Q: What does r2SCAN+rVV10 give for Cs2Si2Se5 (C2/c, no. 15)?
A: The computed EP at the smallest direct gap is 0.04 eV.

Q: What does mBJ give for rhombohedral sodium azide (at 2.5 GPa)?
A: The directionally averaged hole effective mass (harmonic mean) is 2.768 m₀.

Task: estimate the r2SCAN+rVV10 result for celestite (strontium sulfate).
Answer: mass per unit volume 4.04 g/cm3, E_compound − E_competing phases -330 meV/atom and atomisation energy per atom 5.22 eV per atom
Measurements on it find a density of 3.97 g/cm³ (celestite, specific gravity).

Q: What does r2SCAN, from the optical spectrum give for Sr2Rh5B4 (Fmmm, no. 69)?
A: The plasma frequency of the Drude term is 3.28 eV.

Task: estimate the HSE result for KAg(CN)2 (P-31c, no. 163).
Answer: total magnetic moment per atom 0.0 μB/atom

Q: What does r²SCAN give for Li3YBi2 (P-3m1, no. 164)?
A: The mass per unit volume is 6.42 g/cm3 and the E_compound − E_competing phases is -19 meV/atom.

Task: estimate the r²SCAN result for tungsten oxytribromide (P4_2/mnm, no. 136).
Answer: ε∞ 5.69, lowest optical phonon frequency -41 1/cm, maximum zone-center phonon frequency with LO-TO splitting 741 1/cm, maximum refractive index n over all polarization directions 2.75 and largest principal Born effective charge of W 11.81 e

Task: estimate the r²SCAN result for titanium diphosphide (Pnma, no. 62).
Answer: total magnetic moment per atom 0.0 μB/atom